First-principles data

| Formula | Space group | Method | Result |
|---|---|---|---|
| AgInTe2 | I-42d | HSE06 + spin-orbit coupling | undoped Seebeck coefficient (a, 600 K) -447 μV/K; undoped Seebeck coefficient (a, 900 K) -289 μV/K; undoped Seebeck coefficient (c, 600 K) -438 μV/K; undoped Seebeck coefficient (c, 900 K) -285 μV/K |
| InAsS3 | Cmc21, No. 36 | HSE06 + spin-orbit coupling | undoped Seebeck coefficient (a, 900 K) -291 μV/K; undoped Seebeck coefficient (b, 900 K) -854 μV/K; undoped Seebeck coefficient (c, 900 K) 266 μV/K |